{"formula": "BaCaBi", "sg": "P4/nmm", "xc": "r²SCAN+rVV10", "E above hull [meV/atom]": 70, "cohesive energy [eV/atom]": 3.31, "DOS at E_F [per eV per atom]": 0.33, "unrenormalised electronic heat capacity coefficient [mJ/(mol K²)]": 2.34, "density [g/cm^3]": 5.53, "formation energy with SOC [eV/atom]": -0.958}
{"formula": "Zr3Co2Zn9", "sg": "Immm, #71", "xc": "DFT-r2SCAN", "E above hull [meV/atom]": 50, "cohesive energy [eV/atom]": 3.07, "DOS at E_F [per eV per atom]": 0.49, "unrenormalised electronic heat capacity coefficient [mJ/(mol K²)]": 16.2, "density [g/cm^3]": 7.60}
{"formula": "SrCa3Ni8", "sg": "R3m", "xc": "DFT-r2SCAN", "E above hull [meV/atom]": 47, "cohesive energy [eV/atom]": 3.83, "DOS at E_F [per eV per atom]": 0.78, "unrenormalised electronic heat capacity coefficient [mJ/(mol K²)]": 22.0, "density [g/cm^3]": 6.07}
{"formula": "YRh5SnP2", "sg": "P4/mmm", "xc": "DFT-r2SCAN", "E above hull [meV/atom]": 0.0, "cohesive energy [eV/atom]": 5.54, "DOS at E_F [per eV per atom]": 0.29, "unrenormalised electronic heat capacity coefficient [mJ/(mol K²)]": 6.12, "density [g/cm^3]": 9.40, "formation energy with SOC [eV/atom]": -0.937}
{"formula": "VCr4Mn5", "sg": "P4/mmm, #123", "xc": "DFT-r2SCAN", "E above hull [meV/atom]": 7, "cohesive energy [eV/atom]": 3.52, "DOS at E_F [per eV per atom]": 0.54, "unrenormalised electronic heat capacity coefficient [mJ/(mol K²)]": 12.7, "density [g/cm^3]": 6.33}
{"formula": "beta-LiPb", "sg": "Pm-3m, #221", "xc": "DFT-r2SCAN", "E above hull [meV/atom]": 0.0, "cohesive energy [eV/atom]": 2.52, "DOS at E_F [per eV per atom]": 0.32, "unrenormalised electronic heat capacity coefficient [mJ/(mol K²)]": 1.52, "density [g/cm^3]": 8.01, "formation energy with SOC [eV/atom]": -0.337, "experiment": "formation enthalpy = -61.2 kJ/mol (β-brass type, 298 K)"}
{"formula": "MnCr4Te8", "sg": "R-3m", "xc": "r²SCAN+rVV10", "E above hull [meV/atom]": 24, "cohesive energy [eV/atom]": 3.38, "DOS at E_F [per eV per atom]": 0.32, "unrenormalised electronic heat capacity coefficient [mJ/(mol K²)]": 9.8, "density [g/cm^3]": 6.27, "formation energy with SOC [eV/atom]": -0.424}
{"formula": "BaPd4Ag2", "sg": "I4/mmm, #139", "xc": "DFT-r2SCAN", "E above hull [meV/atom]": 89, "cohesive energy [eV/atom]": 3.70, "DOS at E_F [per eV per atom]": 0.35, "unrenormalised electronic heat capacity coefficient [mJ/(mol K²)]": 5.81, "density [g/cm^3]": 9.72}
{"formula": "Mn2Pd8Te", "sg": "C2/m, #12", "xc": "DFT-r2SCAN", "E above hull [meV/atom]": 39, "cohesive energy [eV/atom]": 4.11, "DOS at E_F [per eV per atom]": 0.43, "unrenormalised electronic heat capacity coefficient [mJ/(mol K²)]": 11.2, "density [g/cm^3]": 10.56, "formation energy with SOC [eV/atom]": -0.326}
{"formula": "Pd2Pt", "sg": "I4/mmm, #139", "xc": "DFT-r2SCAN", "E above hull [meV/atom]": 12, "cohesive energy [eV/atom]": 4.65, "DOS at E_F [per eV per atom]": 1.36, "unrenormalised electronic heat capacity coefficient [mJ/(mol K²)]": 9.60, "density [g/cm^3]": 14.99, "formation energy with SOC [eV/atom]": -0.024}
{"formula": "CaPd6Bi", "sg": "P4/mmm, #123", "xc": "DFT-r2SCAN", "E above hull [meV/atom]": 16, "cohesive energy [eV/atom]": 4.02, "DOS at E_F [per eV per atom]": 0.25, "unrenormalised electronic heat capacity coefficient [mJ/(mol K²)]": 4.72, "density [g/cm^3]": 10.8, "formation energy with SOC [eV/atom]": -0.367}
{"formula": "Ti3TaRu4", "sg": "I4/mmm, #139", "xc": "DFT-r2SCAN", "E above hull [meV/atom]": 1, "cohesive energy [eV/atom]": 6.64, "DOS at E_F [per eV per atom]": 0.30, "unrenormalised electronic heat capacity coefficient [mJ/(mol K²)]": 5.60, "density [g/cm^3]": 10.27, "formation energy with SOC [eV/atom]": -0.743}
{"formula": "Sr2CaPd4Sb3", "sg": "P-4m2, #115", "xc": "DFT-r2SCAN", "E above hull [meV/atom]": 47, "cohesive energy [eV/atom]": 3.87, "DOS at E_F [per eV per atom]": 0.46, "unrenormalised electronic heat capacity coefficient [mJ/(mol K²)]": 10.8, "density [g/cm^3]": 6.98, "formation energy with SOC [eV/atom]": -0.896}
{"formula": "TaV2C2", "sg": "R-3m, #166", "xc": "DFT-r2SCAN", "E above hull [meV/atom]": 66, "cohesive energy [eV/atom]": 7.10, "DOS at E_F [per eV per atom]": 0.49, "unrenormalised electronic heat capacity coefficient [mJ/(mol K²)]": 5.70, "density [g/cm^3]": 9.21, "formation energy with SOC [eV/atom]": -0.591}
{"formula": "Ta2NbV", "sg": "P4/mmm, #123", "xc": "DFT-r2SCAN", "E above hull [meV/atom]": 63, "cohesive energy [eV/atom]": 6.75, "DOS at E_F [per eV per atom]": 1.23, "unrenormalised electronic heat capacity coefficient [mJ/(mol K²)]": 11.56, "density [g/cm^3]": 12.27, "formation energy with SOC [eV/atom]": 0.002}
{"formula": "SrPdGa3", "sg": "Cmcm", "xc": "DFT-r2SCAN", "E above hull [meV/atom]": 0.0, "cohesive energy [eV/atom]": 3.54, "DOS at E_F [per eV per atom]": 0.27, "unrenormalised electronic heat capacity coefficient [mJ/(mol K²)]": 3.15, "density [g/cm^3]": 6.65}
{"formula": "YScRhPd", "sg": "F-43m, #216", "xc": "DFT-r2SCAN", "E above hull [meV/atom]": 106, "cohesive energy [eV/atom]": 5.31, "DOS at E_F [per eV per atom]": 0.53, "unrenormalised electronic heat capacity coefficient [mJ/(mol K²)]": 4.96, "density [g/cm^3]": 7.52}
{"formula": "Sc2Ru3Sn", "sg": "P-3m1", "xc": "DFT-r2SCAN", "E above hull [meV/atom]": 0.0, "cohesive energy [eV/atom]": 5.59, "DOS at E_F [per eV per atom]": 0.67, "unrenormalised electronic heat capacity coefficient [mJ/(mol K²)]": 9.42, "density [g/cm^3]": 8.73, "formation energy with SOC [eV/atom]": -0.552}
{"formula": "BaIrSn2Ge", "sg": "I4mm", "xc": "DFT-r2SCAN", "E above hull [meV/atom]": 0.0, "cohesive energy [eV/atom]": 4.49, "DOS at E_F [per eV per atom]": 0.40, "unrenormalised electronic heat capacity coefficient [mJ/(mol K²)]": 4.70, "density [g/cm^3]": 8.53, "formation energy with SOC [eV/atom]": -0.574}
{"formula": "ScNiRh2B", "sg": "P4/mmm", "xc": "DFT-r2SCAN", "E above hull [meV/atom]": 0.0, "cohesive energy [eV/atom]": 5.90, "DOS at E_F [per eV per atom]": 0.04, "unrenormalised electronic heat capacity coefficient [mJ/(mol K²)]": 0.50, "density [g/cm^3]": 8.21}
{"formula": "Y2Pd4Ga3Ge", "sg": "P-4m2, #115", "xc": "DFT-r2SCAN", "E above hull [meV/atom]": 56, "cohesive energy [eV/atom]": 4.52, "DOS at E_F [per eV per atom]": 0.47, "unrenormalised electronic heat capacity coefficient [mJ/(mol K²)]": 11.1, "density [g/cm^3]": 8.05}
{"formula": "NdCoC2", "sg": "Cc", "xc": "DFT-r2SCAN", "E above hull [meV/atom]": 0.0, "DOS at E_F [per eV per atom]": 0.16, "unrenormalised electronic heat capacity coefficient [mJ/(mol K²)]": 1.48, "density [g/cm^3]": 7.31, "total magnetic moment without the 4f contribution [μB per formula unit]": 0.00}
{"formula": "Ba2CuZrSe5", "sg": "Cmc2_1, #36", "xc": "r²SCAN+rVV10", "E above hull [meV/atom]": 54, "cohesive energy [eV/atom]": 4.74, "DOS at E_F [per eV per atom]": 0.42, "unrenormalised electronic heat capacity coefficient [mJ/(mol K²)]": 9.00, "density [g/cm^3]": 5.62}
{"formula": "FeCoAs", "sg": "P-62m", "xc": "DFT-r2SCAN", "E above hull [meV/atom]": 201, "cohesive energy [eV/atom]": 4.12, "DOS at E_F [per eV per atom]": 0.28, "unrenormalised electronic heat capacity coefficient [mJ/(mol K²)]": 1.98, "density [g/cm^3]": 8.43}